Task: estimate the CHGNet 0.3.0 (machine-learned potential) result for manganese pyrovanadate (Mn₂V₂O₇) [C2/m].
Answer: unit-cell volume (22 atoms) 293.2 Å³

Task: estimate the GGA-PBEsol result for BaMg₂As₂ [C2/m].
Answer: unit cell volume (10 atoms) 264.2 Å³ and volume per atom 26.42 Å³

Task: estimate the LDA result for YScIn₂N₄ [P4mm].
Answer: unit cell volume 99.41 Å³, number of formula units Z 1 and volume per atom 12.43 Å³

Task: estimate the r2SCAN+D3(BJ) result for Ga₃AlP₃Sb [Amm2].
Answer: volume of the unit cell (16 atoms) 353.2 Å³ and volume per atom 22.07 Å³

Q: What does r²SCAN give for SrCaMgAg [F4̄3m]?
A: The unit cell volume (16 atoms) is 487.5 Å³ and the volume per atom is 30.47 Å³.

Q: What does r²SCAN give for Tl₂SBr₂Cl₄ [I4/mmm]?
A: The unit-cell volume is 496.8 Å³ and the number of formula units Z is 2.

Q: What does PET-MAD-S 1.6+D3(BJ) (machine-learned potential) give for Hg₂Zn₃S₄Se [Cm]?
A: The unit cell volume (20 atoms) is 443.9 Å³.

Task: estimate the r²SCAN result for zinc cyanamide (ZnCN₂) [I4̄2d].
Answer: unit cell volume 418.2 Å³ and number of atoms in the cell 32

Task: estimate the PET-OMat-S (machine-learned potential) result for Pb₂Sn₄S₃Se₃ [P2/m].
Answer: volume of the unit cell (12 atoms) 324.9 Å³ and volume per atom 27.07 Å³

Task: estimate the r²SCAN result for Ac₆OsO₁₂ [R3̄].
Answer: cell volume V (hexagonal axes) 1004 Å³ and number of formula units Z 3

Q: What does r²SCAN give for CaHfSiO₅ [C2/c]?
A: The unit cell volume is 405.4 Å³, the number of formula units Z is 4 and the volume per atom is 12.67 Å³.

Task: estimate the SevenNet-l3i5 (machine-learned potential) result for GaAl₃N₄ [Cc].
Answer: unit-cell volume (32 atoms) 348.5 Å³

Task: estimate the r2SCAN+U result for Sr₂La₂CuMnO₈ [C2/m].
Answer: conventional cell volume 742.6 Å³, number of atoms in the cell 56 and volume per atom 13.26 Å³

Task: estimate the r²SCAN result for NaCaSiO₃(OH) [P2₁].
Answer: unit cell volume (Z = 2) 185.4 Å³

Q: What does rigid-ion Morse (force field) give for titanium dioxide (TiO₂) [I4₁/amd]?
A: The volume of the conventional unit cell (Z = 4) is 279.3 Å³ and the volume per atom is 23.28 Å³.

Q: What does LDA give for Zn₄Se₃Te [Cm]?
A: The cell volume (16 atoms) is 368.3 Å³.

Q: What does r²SCAN give for EuO₂ [C2/m]?
A: The volume of the conventional unit cell (12 atoms) is 164.5 Å³.

Task: estimate the PET-OMat-S (machine-learned potential) result for Mn₃Al [Pm3̄m].
Answer: unit cell volume (4 atoms) 48.25 Å³

Task: estimate the r²SCAN result for CsCo8Ni12N4 [P4/mmm].
Answer: conventional cell volume (25 atoms) 342.0 Å³

Q: What does PET-OMat-S (machine-learned potential) give for LiMg₂ [P6₃/mmc]?
A: The volume of the conventional unit cell (Z = 2) is 129.4 Å³.

Q: What does mBEEF give for Nb2WMo [P4/mmm]?
A: The unit-cell volume (4 atoms) is 65.37 Å³.

Q: What does PET-OMAD-S (machine-learned potential) give for Mg₂SrO₃ [P3̄m1]?
A: The cell volume is 69.91 Å³ and the number of formula units Z is 1.

Task: estimate the r2SCAN+rVV10 result for KLi₂AgP₂O₇ [P2₁].
Answer: unit cell volume (Z = 2) 310.2 Å³ and volume per atom 11.93 Å³

Q: What does HSE06 give for Mg₂InN [P6₃/mmc]?
A: The cell volume V is 136.9 Å³ and the number of formula units Z is 2.

Task: estimate the GGA-PBEsol result for 9R Li [R-3m].
Answer: volume of the conventional unit cell (hexagonal axes, 9 atoms) 181.7 Å³

Q: What does HSE06 give for Ga₂₄NbB₇N₃₂ [P1]?
A: The volume of the conventional unit cell (64 atoms) is 670.1 Å³.

Task: estimate the GGA-PBEsol result for SrAlB2O6 [R-3].
Answer: unit cell volume (hexagonal axes, 30 atoms) 323.5 Å³

Task: estimate the GGA-PBEsol result for LaScSi [I4/mmm].
Answer: unit cell volume 292.0 Å³ and number of atoms in the cell 12

Task: estimate the HSEsol result for Pb₂IrO₃ [Immm].
Answer: unit-cell volume 183.5 Å³ and number of atoms in the cell 12

Task: estimate the PET-OMat-S (machine-learned potential) result for GaAl2N3 [Cc].
Answer: cell volume 264.2 Å³, number of atoms in the cell 24 and volume per atom 11.01 Å³

Q: What does r²SCAN give for Fe7Ge [I4/mmm]?
A: The unit-cell volume (16 atoms) is 190.0 Å³ and the volume per atom is 11.87 Å³.

Task: estimate the GGA-PBEsol result for Ti₂SiGe [C2/m].
Answer: unit cell volume 119.2 Å³, number of formula units Z 2 and volume per atom 14.89 Å³